Computed values

| formula | space group | method | remark | total spin moment [μB/formula unit] |
|---|---|---|---|---|
| CeZnSbO | P4/nmm | LDA | - | 0.97 |
| Pb7LaGdTh7Cl48 | P3 | r²SCAN+rVV10 | the magnetic order is undecided | 7.00 |